crystal & space group & functional & remark & result \\
\hline
AgKSe & P4/nmm, No. 129 & HSE06+SOC & - & Seebeck coefficient S$_{a}$ of the undoped material at 900 K -368 μV K⁻¹; undoped c-axis Seebeck coefficient at 900 K -829 μV K⁻¹ \\
AuNa$_{2}$Sb & Cmcm, No. 63 & r2SCAN+SOC & The undoped crystal's own electrons and holes change the coefficient by 10 μV/K or more up to 10¹⁹ per cm³ at 600 K and up to 10¹⁹ at 900 K, and the second set's often at heavier doping and lower temperature too. Those values, of which some even have their sign reversed, hang on the gap, and on giving electrons and holes the same relaxation time. r2SCAN usually makes a gap too narrow. HSE06 gives these bands a gap of 0.53 eV & Seebeck coefficient α at 300 K without doping -1 μV K⁻¹; Seebeck coefficient α at 600 K without doping -33 μV K⁻¹; Seebeck coefficient α at 900 K without doping -54 μV K⁻¹ \\
FeSi-type RuSi & P213 & HSE06+SOC & - & Seebeck coefficient α at 600 K without doping 15 μV K⁻¹; Seebeck coefficient α at 900 K without doping 9 μV K⁻¹ \\
CuMgLaP$_{2}$ & P3m1, No. 156 & r2SCAN+SOC & The undoped crystal's own electrons and holes change the coefficient by 10 μV/K or more up to 10¹⁸ per cm³ at 600 K and up to 10¹⁹ at 900 K, and the second set's often at heavier doping and lower temperature too. Those values hang on the gap, and on giving electrons and holes the same relaxation time. r2SCAN usually makes a gap too narrow. HSE06 gives these bands a gap of 1.03 eV & Seebeck coefficient α at 600 K without doping -8 μV K⁻¹; Seebeck coefficient α at 900 K without doping -15 μV K⁻¹ \\
ordered GeTe$_{0.5}$Se$_{0.5}$ & R3m, No. 160 & HSE06+SOC & - & Seebeck coefficient α at 300 K without doping -124 μV K⁻¹; Seebeck coefficient α at 600 K without doping -108 μV K⁻¹; Seebeck coefficient α at 900 K without doping -100 μV K⁻¹ \\
PdCs$_{2}$C$_{2}$ & P$\bar{3}$m1, No. 164 & r2SCAN+SOC & - & Seebeck coefficient S$_{a}$ of the undoped material at 900 K -1110 μV K⁻¹; undoped c-axis Seebeck coefficient at 900 K 130 μV K⁻¹ \\
AlRhRuTi & F$\bar{4}$3m, No. 216 & r2SCAN+SOC & The undoped crystal's own electrons and holes change the coefficient by 10 μV/K or more up to 10¹⁹ per cm³ at 300 K, up to 10²⁰ at 600 K and up to 10²⁰ at 900 K, and the second set's often at heavier doping and lower temperature too. Those values, of which some even have their sign reversed, hang on the gap, and on giving electrons and holes the same relaxation time. HSE06 gives these bands a gap of 0.45 eV & Seebeck coefficient α at 300 K without doping -47 μV K⁻¹; Seebeck coefficient α at 600 K without doping -21 μV K⁻¹; Seebeck coefficient α at 900 K without doping 0 μV K⁻¹ \\
Ag2HgGeSe3S & Cm & r2SCAN+SOC & The undoped crystal's own electrons and holes change the coefficient by 10 μV/K or more up to 10¹⁹ per cm³ at 600 K and up to 10²⁰ at 900 K, and the second set's often at heavier doping and lower temperature too. Those values, of which some even have their sign reversed, hang on the gap, and on giving electrons and holes the same relaxation time. r2SCAN usually makes a gap too narrow. HSE06 gives these bands a gap of 0.82 eV & Seebeck coefficient α at 300 K without doping -339 μV K⁻¹; Seebeck coefficient α at 600 K without doping -190 μV K⁻¹; Seebeck coefficient α at 900 K without doping -136 μV K⁻¹ \\
In$_{2}$MgSe$_{4}$ & R$\bar{3}$m, No. 166 & HSE06+SOC & - & Seebeck coefficient α at 900 K without doping -575 μV K⁻¹ \\
AuGe$_{2}$S$_{2}$ & C2/m, No. 12 & HSE06+SOC & - & Seebeck coefficient α without doping (third most conductive axis, T = 300 K) 34 μV K⁻¹; Seebeck coefficient α without doping (third most conductive axis, T = 600 K) 58 μV K⁻¹; Seebeck coefficient α without doping (third most conductive axis, T = 900 K) 65 μV K⁻¹ \\
GeSi7 & P-43m & r2SCAN+SOC & The undoped crystal's own electrons and holes change the coefficient by 10 μV/K or more up to 10¹⁸ per cm³ at 600 K and up to 10¹⁹ at 900 K, and the second set's often at heavier doping and lower temperature too. Those values hang on the gap, and on giving electrons and holes the same relaxation time. r2SCAN usually makes a gap too narrow. HSE06 gives these bands a gap of 0.94 eV & Seebeck coefficient α at 300 K without doping 117 μV K⁻¹; Seebeck coefficient α at 600 K without doping 150 μV K⁻¹; Seebeck coefficient α at 900 K without doping 120 μV K⁻¹ \\
KZnAs & P63/mmc & HSE06+SOC & - & Seebeck coefficient S$_{a}$ of the undoped material at 600 K -409 μV K⁻¹; Seebeck coefficient S$_{a}$ of the undoped material at 900 K -277 μV K⁻¹; undoped c-axis Seebeck coefficient at 600 K -987 μV K⁻¹; undoped c-axis Seebeck coefficient at 900 K -714 μV K⁻¹ \\
Nb3TeI7 & P3m1 & r2SCAN+SOC & The undoped crystal's own electrons and holes change the coefficient by 10 μV/K or more up to 10¹⁹ per cm³ at 600 K and up to 10²⁰ at 900 K, and the second set's often at heavier doping and lower temperature too. Those values, of which some even have their sign reversed, hang on the gap, and on giving electrons and holes the same relaxation time. r2SCAN usually makes a gap too narrow. HSE06 gives these bands a gap of 1.08 eV & Seebeck coefficient S$_{a}$ of the undoped material at 300 K -126 μV K⁻¹; Seebeck coefficient S$_{a}$ of the undoped material at 600 K -136 μV K⁻¹; Seebeck coefficient S$_{a}$ of the undoped material at 900 K -85 μV K⁻¹; undoped c-axis Seebeck coefficient at 300 K -670 μV K⁻¹; undoped c-axis Seebeck coefficient at 600 K -436 μV K⁻¹; undoped c-axis Seebeck coefficient at 900 K -324 μV K⁻¹ \\
Ca$_{2}$GeSe$_{3}$ & Immm, No. 71 & r2SCAN+SOC & - & Seebeck coefficient S$_{a}$ of the undoped material at 900 K -317 μV K⁻¹; intrinsic Seebeck coefficient along the b axis at 900 K -399 μV K⁻¹; undoped c-axis Seebeck coefficient at 900 K 620 μV K⁻¹ \\
ε-InSe & - & HSE06+SOC & - & Seebeck coefficient S$_{a}$ of the undoped material at 600 K -828 μV K⁻¹; Seebeck coefficient S$_{a}$ of the undoped material at 900 K -559 μV K⁻¹; undoped c-axis Seebeck coefficient at 600 K -23 μV K⁻¹ \\
BiAuNa$_{2}$ & Cmcm, No. 63 & r2SCAN+SOC & The undoped crystal's own electrons and holes change the coefficient by 10 μV/K or more up to 10¹⁸ per cm³ at 300 K, up to 10¹⁹ at 600 K and up to 10²⁰ at 900 K, and the second set's often at heavier doping and lower temperature too. Those values hang on the gap, and on giving electrons and holes the same relaxation time. r2SCAN usually makes a gap too narrow. HSE06 gives these bands a gap of 0.39 eV & Seebeck coefficient S$_{a}$ of the undoped material at 300 K -160 μV K⁻¹; Seebeck coefficient S$_{a}$ of the undoped material at 600 K -153 μV K⁻¹; Seebeck coefficient S$_{a}$ of the undoped material at 900 K -146 μV K⁻¹; intrinsic Seebeck coefficient along the b axis at 300 K -217 μV K⁻¹; intrinsic Seebeck coefficient along the b axis at 600 K -96 μV K⁻¹; intrinsic Seebeck coefficient along the b axis at 900 K -5 μV K⁻¹ \\